DFT results

Q: What does vdW-DF2 give for orthorhombic Sn3MgCs2Se8 (space group P212121, no. 19)?
A: The conventional cell volume is 2090 Å³, the number of atoms in the cell is 56 and the volume per atom is 37.33 Å³.

Q: What does PBEsol give for tetragonal lithium tetraiodoaluminate (LiAlI4) (space group I-4, no. 82) (remark: doubtful: it relaxed to a cell whose proportions differ from the given one's by over 8%)?
A: The conventional cell volume (Z = 2) is 469.5 Å³.

Task: estimate the vdW-DF result for SrH2S2 (space group P-3m1).
Answer: conventional cell volume 115.8 Å³ and number of atoms in the cell 5

Q: What does r2SCAN give for hexagonal V4PtS8 (space group P63/mmc, no. 194)?
A: The conventional cell volume (26 atoms) is 428.0 Å³.

Task: estimate the PBEsol result for monoclinic Ni2RuCoGe4 (space group Pm, no. 6).
Answer: conventional cell volume (8 atoms) 107.1 Å³

Q: What does r2SCAN+rVV10 give for rhombohedral ScCuS2 (space group R-3m, no. 166)?
A: The conventional cell volume (hexagonal axes) is 257.4 Å³ and the number of formula units Z is 3.

Q: What does LDA give for rhombohedral PtZrSi2 (space group R-3m, no. 166)?
A: The conventional cell volume (hexagonal axes) is 190.3 Å³, the number of formula units Z is 3 and the volume per atom is 15.86 Å³.

Task: estimate the rev-vdW-DF2 result for rhombohedral yttrium monochloride (YCl) (space group R-3m, no. 166).
Answer: conventional cell volume (hexagonal axes) 328.6 Å³ and number of formula units Z 6

Q: What does SCAN+rVV10 give for monoclinic Te4Sb3AsI4 (space group Cm, no. 8)?
A: The conventional cell volume is 870.2 Å³ and the number of atoms in the cell is 24.

Q: What does rev-vdW-DF2 give for Pt2CuGa (space group Fmmm)?
A: The conventional cell volume is 225.6 Å³, the number of atoms in the cell is 16 and the volume per atom is 14.10 Å³.

Q: What does r2SCAN give for MnRhNiAl (space group Pmmm)?
A: The conventional cell volume is 51.70 Å³ and the number of formula units Z is 1.

Task: estimate the vdW-DF3-opt2 result for PdZn2 (space group P-3m1).
Answer: conventional cell volume (3 atoms) 43.53 Å³

Task: estimate the RPBE result for rhombohedral nickel orthotellurate (Ni3TeO6) (space group R3, no. 146).
Answer: conventional cell volume (hexagonal axes, 30 atoms) 330.9 Å³

Q: What does HSE06+D3 give for rhombohedral phosphorus (P) (space group R-3m, no. 166)?
A: The conventional cell volume (hexagonal axes) is 683.0 Å³ and the number of atoms in the cell is 24.

Task: estimate the r2SCAN result for tetragonal CuTa2H3 (space group P4/nmm, no. 129).
Answer: conventional cell volume 110.0 Å³ and number of atoms in the cell 12

Q: What does r2SCAN give for rhombohedral PtCo3Ca2 (space group R-3m, no. 166)?
A: The conventional cell volume (hexagonal axes, 18 atoms) is 297.5 Å³ and the volume per atom is 16.53 Å³.

Q: What does r2SCAN give for monoclinic VAgBaTe3 (space group P21/m, no. 11)?
A: The conventional cell volume (Z = 2) is 356.4 Å³.

Q: What does r2SCAN give for Li8Co8C32O31Se (space group R3m)?
A: The conventional cell volume (hexagonal axes) is 4145 Å³ and the number of atoms in the cell is 240.

Q: What does r2SCAN+D4 give for monoclinic La6N2H4As5 (space group C2/m, no. 12)?
A: The conventional cell volume is 738.5 Å³ and the number of atoms in the cell is 34.

Q: What does WC give for trigonal Sn2InPd (space group P-3m1, no. 164)?
A: The conventional cell volume is 96.55 Å³ and the number of atoms in the cell is 4.

Task: estimate the BEEF-vdW result for Cs2InBiBr6 (space group Fm-3m).
Answer: conventional cell volume (40 atoms) 1773 Å³

Q: What does PW91 give for CsCl-type ruthenium aluminide?
A: The conventional cell volume is 27.37 Å³ and the number of atoms in the cell is 2.

Q: What does LDA give for Co3SiGe2 (space group P-3m1) (remark: doubtful)?
A: The conventional cell volume is 67.08 Å³ and the number of formula units Z is 1.

Task: estimate the r2SCAN+rVV10+SOC result for orthorhombic TaZrN3 (space group Pnma, no. 62).
Answer: conventional cell volume 213.0 Å³ and number of atoms in the cell 20